| compound | space group | theory | result |
|---|---|---|---|
| Mn5 Ru1 Ta6 | No. 71 | r²SCAN | ΔE_hull 0.0 meV/atom; E_coh 6.03 eV atom⁻¹; total DOS at the Fermi energy 0.22 per eV per atom; bare Sommerfeld coefficient 6.4 mJ/(mol K²); volumetric mass density 14.05 g cm⁻³; formation energy E_f calculated with spin–orbit coupling (SOC) -0.196 eV atom⁻¹ |
| Cr1 Cu2 F6 | No. 58 | r2SCAN+U | ΔE_hull 75 meV/atom; total DOS at the Fermi energy 0.42 per eV per atom; bare Sommerfeld coefficient 8.91 mJ/(mol K²); volumetric mass density 4.28 g cm⁻³ |
| Eu1 Ga4 | No. 139 | r²SCAN | ΔE_hull 0.0 meV/atom; E_coh 3.21 eV atom⁻¹; total DOS at the Fermi energy 0.27 per eV per atom; bare Sommerfeld coefficient 3.15 mJ/(mol K²); volumetric mass density 7.09 g cm⁻³ |
| Ga2 Pt3 Y1 | No. 194 | r²SCAN | ΔE_hull 0.0 meV/atom; E_coh 5.50 eV atom⁻¹; total DOS at the Fermi energy 0.33 per eV per atom; bare Sommerfeld coefficient 4.62 mJ/(mol K²); volumetric mass density 13.14 g cm⁻³; formation energy E_f calculated with spin–orbit coupling (SOC) -0.999 eV atom⁻¹ |
| La3V2N6 | I4/mmm | r²SCAN | ΔE_hull 0.0 meV/atom; E_coh 6.07 eV atom⁻¹; total DOS at the Fermi energy 0.25 per eV per atom; bare Sommerfeld coefficient 6.5 mJ/(mol K²); volumetric mass density 6.58 g cm⁻³ |
| Mn2NiRh5B2 | P4/mbm | r²SCAN | ΔE_hull 0.0 meV/atom; E_coh 5.47 eV atom⁻¹; total DOS at the Fermi energy 0.46 per eV per atom; bare Sommerfeld coefficient 10.8 mJ/(mol K²); volumetric mass density 9.54 g cm⁻³ |
| As4 Hf2 Pd4 Ti1 | No. 6 | r²SCAN | ΔE_hull 27 meV/atom; E_coh 4.91 eV atom⁻¹; total DOS at the Fermi energy 0.12 per eV per atom; bare Sommerfeld coefficient 3.1 mJ/(mol K²); volumetric mass density 9.70 g cm⁻³; formation energy E_f calculated with spin–orbit coupling (SOC) -0.793 eV atom⁻¹ |
| K5 O6 Po1 | No. 12 | r²SCAN | ΔE_hull 58 meV/atom; E_coh 3.28 eV atom⁻¹; total DOS at the Fermi energy 0.74 per eV per atom; bare Sommerfeld coefficient 20.9 mJ/(mol K²); volumetric mass density 3.82 g cm⁻³; formation energy E_f calculated with spin–orbit coupling (SOC) -1.262 eV atom⁻¹ |
| Al16 Ru7 Ti6 | No. 225 | r²SCAN | ΔE_hull 97 meV/atom; E_coh 5.06 eV atom⁻¹; total DOS at the Fermi energy 0.57 per eV per atom; bare Sommerfeld coefficient 39.2 mJ/(mol K²); volumetric mass density 5.38 g cm⁻³ |
| Au1 Ba2 Si3 | No. 70 | r²SCAN | ΔE_hull 0.0 meV/atom; E_coh 4.24 eV atom⁻¹; total DOS at the Fermi energy 0.15 per eV per atom; bare Sommerfeld coefficient 2.10 mJ/(mol K²); volumetric mass density 5.87 g cm⁻³; formation energy E_f calculated with spin–orbit coupling (SOC) -0.669 eV atom⁻¹ |
| CaGa2Ge | Pnma | r²SCAN | ΔE_hull 103 meV/atom; E_coh 3.30 eV atom⁻¹; total DOS at the Fermi energy 0.22 per eV per atom; bare Sommerfeld coefficient 2.08 mJ/(mol K²); volumetric mass density 4.93 g cm⁻³ |
| Eu1 P12 Ru4 | No. 204 | r²SCAN | ΔE_hull 0.0 meV/atom; E_coh 4.72 eV atom⁻¹; total DOS at the Fermi energy 0.20 per eV per atom; bare Sommerfeld coefficient 8.2 mJ/(mol K²); volumetric mass density 5.87 g cm⁻³ |